PBE gives Sm3Tl5 in No. 63 a unit-cell volume of 906.2 Å³ and a number of atoms in the cell of 32.
MS2 predicts that rock-salt tantalum(IV) carbide in No. 225 has a unit-cell volume of 87.68 Å³ and a number of atoms in the cell of 8.
r2SCAN predicts that CaPdSn2 in No. 63 has a unit-cell volume (Z = 4) of 372.7 Å³.
PBE predicts that Ru2CoAgAl4 in No. 166 has a unit-cell volume (hexagonal axes, Z = 3) of 326.8 Å³.
PBE predicts that rock-salt lanthanum monotelluride has a unit-cell volume (Z = 4) of 273.6 Å³.
HSE06 gives orthorhombic tridymite (silicon(IV) oxide) in No. 20 a unit-cell volume of 371.9 Å³ and a number of atoms in the cell of 24.
PBE+D3(BJ) predicts that delta1-molybdenum mononitride has a unit-cell volume of 19.96 Å³ and a number of formula units Z of 1.
r2SCAN predicts that hafnium zirconate in No. 115 has a unit-cell volume (6 atoms) of 66.61 Å³.
PET-MAD-S 1.6+D3(BJ) (machine-learned potential) gives C20F18N4 in No. 2 a unit-cell volume (Z = 1) of 502.2 Å³.
r2SCAN predicts that LaPdSi2 in No. 63 has a unit-cell volume (16 atoms) of 315.1 Å³ and a volume per atom of 19.70 Å³.
LDA predicts that CdHg3Zn4Se8 in No. 160 has a unit-cell volume (hexagonal axes, 48 atoms) of 1173 Å³.
r2SCAN predicts that CaSc22TcSe24S24 in No. 1 has a unit-cell volume of 1562 Å³ and a number of formula units Z of 1.